1. Pb2Br3F (C2/m): r²SCAN shifted to the HSE06 gap + spin-orbit coupling refractive index at long wavelengths 2.21, electronic permittivity 4.86, refractive index at 589 nm 2.33, birefringence at long wavelengths 0.016, birefringence at 589 nm 0.019, Abbe number 12
2. CsInGa2Cl8 (P-3): hybrid DFT (HSE06) calculated band gap 4.5 eV
3. tetragonal GaCrWO6 (P42nm, no. 102): r²SCAN+U sizes of spin moments (with spin-orbit coupling, Cr) 2.41 μB
4. YCuMgTe3 (P21/m): r²SCAN + spin-orbit coupling (remark: The undoped crystal's own electrons and holes change the coefficient by 10 μV/K or more up to 10¹⁸ per cm³ at 600 K and up to 10¹⁹ at 900 K, and the second set's often at heavier doping and lower temperature too. Those values hang on the gap, and on giving electrons and holes the same relaxation time. r2SCAN usually makes a gap too narrow. HSE06 gives these bands a gap of 0.88 eV) undoped Seebeck coefficient (third, 300 K) 256 μV/K, undoped Seebeck coefficient (third, 600 K) 45 μV/K
5. rhombohedral Ba3In4O9 (R32, no. 155), (10-11)-oriented surface, terminated by 2 O, with Ba beneath, from the bulk band edges: hybrid DFT (HSE06) surface electron affinity 2.7 eV
6. monoclinic Cs3Tb2DyS6 (C2/m, no. 12), substitutional Zr impurity at the Tb site (ZrTb): hybrid DFT (HSE06) (remark: further charges may be stable; 4f levels left out) transition level above valence band (+1/0) 2.69 eV, transition level below conduction band (+1/0) 0.30 eV
7. orthorhombic CaAgZnAl2 (Imm2, no. 44), on the lattice of SrAgZnAl2: HSE12s+SOC calculated band gap 0.0 eV
8. hexagonal YGaO3 (P63cm, no. 185): DFT (r2SCAN) gap slope with pressure 34.6 meV/GPa, calculated gap slope with log volume -5.89 eV, calculated least direct gap slope with log volume -6.17 eV, hydrostatic bulk modulus 171 GPa
9. W2MoMn3B4 (Amm2): DFT (r2SCAN) shear modulus 191 GPa, Young's modulus 463 GPa
10. rhombohedral Sc8CP3S3 (R-3m, no. 166): DFT (r2SCAN) mean Bader charge (Sc) 1.61 e, mean Bader charge (C) -2.25 e, mean Bader charge (P) -1.95 e, mean Bader charge (S) -1.59 e
11. hexagonal MgZr6Sb2 (P-62m, no. 189): DFT (r2SCAN) formation energy -0.4 eV per atom
12. trigonal Rb3NaRu2O8 (P-3m1, no. 164): DFT (r2SCAN) mean Bader basin volume (Rb) 25.0 Å³, mean Bader basin volume (Na) 8.5 Å³, mean Bader basin volume (Ru) 12.6 Å³, mean Bader basin volume (O) 17.8 Å³